Simulation summary

With r2SCAN meta-GGA, we obtain for Gd3Nb4O3 (space group Cm) a density of 8.23 g/cm³, an energy above the convex hull of competing phases of 78 meV atom⁻¹, a cohesive energy of the solid of 6.41 eV per atom and a density of states at the Fermi energy of 0.61 per eV per atom. Calculations on orthorhombic CuSe (space group No. 63) with r2SCAN+rVV10 yield a Bader partial charge averaged over Cu sites of 0.44 e and a Bader partial charge averaged over Se sites of -0.44 e.